Computed values

Q: What does DFT-r2SCAN give for Nb$_2$Rb$_2$F$_{11}$ (space group #139)?
A: The formation energy from the elements is -3.28 eV per atom.

Task: estimate the DFT-PBEsol result for α-W (-1% (001) biaxial strain).
Answer: ρ$_{ab}$ (phonon-limited, 300 K) 4.890 μΩ·cm, phonon-limited resistivity along the c axis at room temperature 5.059 μΩ·cm, electron-phonon interaction constant lambda 0.298 and electron mean free path at room temperature 17.36 nm
In the lab, unstrained W (Im-3m) shows a resistivity of 5.5 μΩ cm (293 K). In the lab, unstrained W (bcc, Im-3m) shows an electron–phonon coupling constant of 0.25. In the lab, unstrained W (body-centered cubic, Im-3m) shows a resistivity of 5.5 μΩ cm.

Q: What does DFT-PBEsol give for layered RhLiO$_2$?
A: The unit-cell parameter a is 3.047 Å, the unit cell dimension c is 13.89 Å, the D$_{calc}$ is 6.326 g cm⁻³ and the average nearest-neighbor distance ⟨d$_{NN}$⟩ is 2.079 Å.
When it is measured, a = 3.02, c = 14.3 Å (CsCl2I type).

Task: estimate the AM05 result for Ag (space group #225) (under 4.5 GPa) (remark: doubtful).
Answer: electronic density of states near the Fermi level (within about 0.2 eV) 0.257 states/eV per atom